Computed values

monoclinic NbTiLaO$_6$ in Cc | r2SCAN | total magnetic moment: 0.00 μB per formula unit
monoclinic CrK$_2$H$_2$F$_8$ in P2$_1$/c | r2SCAN+U | total magnetic moment: 2.00 μB per formula unit
cubic Cd$_8$Te$_7$Se in F-43m | r2SCAN+rVV10 | total magnetic moment: 0.00 μB per formula unit
orthorhombic BiPd$_4$As$_3$ in Imm2 | r2SCAN+rVV10 | total magnetic moment: 0.00 μB per formula unit
YZr4Co5 in P4/mmm | r2SCAN | total magnetic moment: 4.34 μB per formula unit
monoclinic Cu$_5$PtCo in Cm | BLYP (remark: another spin order may be lower) | total magnetic moment: 1.46 μB per formula unit
monoclinic MnAg$_3$F$_7$ in Cm | r2SCAN+rVV10 | total magnetic moment: 0.00 μB per formula unit
triclinic Cu$_2$BeMgF$_8$ in P-1 | MS2 (remark: another spin order may be lower) | total magnetic moment: 2.00 μB per formula unit
monoclinic Ni$_2$Co$_4$Mn in Cm | PBEsol+SOC (remark: another spin order may be lower) | total magnetic moment: 6.45 μB per formula unit
tetragonal Pt$_9$FeCr$_2$ in P4/mmm | r2SCAN+rVV10 | total magnetic moment: 11.13 μB per formula unit
tetragonal Ru$_2$TbB$_2$ in I4/mmm | PBEsol (remark: another spin order may be lower) | total magnetic moment: 6.13 μB per formula unit
cubic Cr$_2$Ga$_3$Y$_3$O$_{12}$ in Ia-3d | r2SCAN+U (remark: the magnetic order is undecided) | total magnetic moment: 0.00 μB per formula unit